First-principles data

Task: estimate the r2SCAN meta-GGA result for Cd4Zn2Se3STe2 (Cm) (remark: doubtful: it includes the strain energy of another functional's geometry).
Answer: energy of mixing from Cd2ZnS2Te and Cd2ZnSe2Te in the P3m1 structure 8.537 meV/atom